Simulation summary

formula & space group & theory & result \\
\hline
BaSrZr2O6 & Fm-3m & MACE-MPA-0 (machine-learned potential) & cell volume V 604.1 Å³; number of formula units Z 4 \\
SnZnAg$_{2}$S$_{4}$ & I-42m & PET-OMat-S (machine-learned potential) & cell volume V (16 atoms) 376.5 Å³ \\
RbPuVCl6 & P-31c & r2SCAN+U & cell volume V (Z = 2) 585.4 Å³; volume per atom 32.52 Å³ \\
NbTa$_{3}$Se$_{2}$ & P4mm & r2SCAN+rVV10 & cell volume V 113.1 Å³; number of formula units Z 1 \\
Mo$_{2}$Se$_{3}$Te & P3m1 & PBE+D3(BJ) & cell volume V 124.6 Å³; number of formula units Z 1; volume per atom 20.76 Å³ \\
PdLi$_{2}$O$_{2}$ & Immm & PET-OMat-S (machine-learned potential) & cell volume V (Z = 2) 106.5 Å³ \\
BaGeP2S6 & P21 & DFT (r2SCAN) & cell volume V (Z = 2) 503.0 Å³ \\
Sn2Si3GeP8 & Pm & DFT (PBEsol) & cell volume V 308.0 Å³; number of formula units Z 1; volume per atom 22.00 Å³ \\